DFT results

trigonal KYTe2 in P-3m1; r2SCAN; volume of the unit cell 144.7 Å³; number of formula units Z 1
orthorhombic manganese(II) sulfide in Cmc2_1; PBEsol; volume of the unit cell (Z = 4) 154.8 Å³
LuCuCd in P63/mmc; MS0; volume of the unit cell (Z = 2) 116.4 Å³
Li6MgTe4 in P42/nmc; r2SCAN; volume of the unit cell 560.1 Å³; number of formula units Z 2; volume per atom 25.46 Å³